Measurements on CoAl (Pm-3m) find a Young's modulus of 294 GPa (B2). According to r²SCAN, B2 cobalt aluminide in Pm-3m has a shear modulus of 137 GPa and a Young's modulus of 327 GPa. At the r²SCAN level, NiRuIrPt in P4mm shows a states at Fermi level with spin-orbit coupling of 0.95 per eV per atom and a cohesive energy with spin-orbit coupling of 5.59 eV/atom. According to HSE06, alpha-lead dioxide (-2.4% [100] uniaxial strain) has a calculated smallest direct gap of 0.176 eV. At the PBEsol level, Mg8Ga in I4/mmm shows a density of states within about 0.4 eV of the Fermi level of 0.405 states/eV per atom.